Simulation summary

1. HfS6Ti2 (space group C2/m, monoclinic): an independent-particle absorption spectrum (r2SCAN+D4, shifted to HSE06's gap) IPA optical dielectric constant 10.99, spread in the absorption edge across light polarizations 0.25 eV, optical absorption coefficient α at 1550 nm 0.00 per μm, computed optical absorption edge minus bandgap 0.31 eV